Computed values

At the r2SCAN level, orthorhombic AlMn5 [Cmmm, No. 65] shows an electronic DOS at the Fermi energy of 0.59 per eV per atom.

According to r2SCAN, cubic BiIrTe [P213, No. 198] (for T = 300 K) has a 50% thermal conductivity accumulation frequency at 100 nm grain size of 64 cm-1 and a 90% thermal conductivity accumulation frequency at 100 nm grain size of 121 cm-1.

At the PBEsol level, the (11-20) surface of Sr2CoCuP2 [P-6m2] (5.9 Å film) shows a density of states within about 0.2 eV of the Fermi energy of 0.502 states/eV per atom, a spin polarization P close to the Fermi level of 12.75 % and a highest spin moment of any atom of 0.438 μ_B.

According to r2SCAN + spin-orbit coupling, electrons in SrTi2O5 [C2] has a thermopower S with 1e+18 carriers/cm³ at 600 K of -608 μV/K, a thermopower S with 1e+19 carriers/cm³ at 600 K of -411 μV/K, a thermopower S with 1e+20 carriers/cm³ at 600 K of -220 μV/K and a thermopower S with 1e+21 carriers/cm³ at 600 K of -74 μV/K.